Simulation summary

alpha-GeSe, Ge-site Al
functional: DFT-HSE06
transition level above valence band (+1/0): 0.61 eV
transition level below conduction band (+1/0): 0.75 eV

monoclinic AuGaS2 (Cc), S-site N, 4a (0.26, 0.17, 0.77)
functional: r²SCAN with HSE06 band edges
remark: further charges may be stable
unpaired electrons (charge 0): 1
unpaired electrons (charge -1): 0.00

monoclinic Sr3Ag2Si4 (C2/m)
functional: DFT-r2SCAN
mean Bader basin volume (Sr): 19.8 Å³
mean Bader basin volume (Ag): 26.7 Å³
mean Bader basin volume (Si): 26.7 Å³

orthorhombic CaMnOSe (Pca2_1)
functional: DFT-r2SCAN
electron mass (along b): 0.34 m_e
electron mass (along c): 0.49 m_e
electron mass (along a): 0.51 m_e

monoclinic CoIr6Pt (C2/m)
functional: DFT-r2SCAN
resistivity times mean free path along worst axis: 8.66 ×10⁻¹⁶ Ω m²
spin polarisation of current: -37 %

Sc2PdCu2 (I4/mmm)
functional: DFT-r2SCAN
formation energy: -0.50 eV per atom

Hf4FeBi2 (I4/mcm)
functional: DFT-r2SCAN
sizes of spin moments (with spin-orbit coupling, Fe): 1.66 μB
net spin moment (with spin-orbit coupling): 1.54 μB per formula unit

MgCrF5 (C2/c), spins up-down-up-down
functional: DFT-PBEsol
magnetic moment: 0.00 μB per atom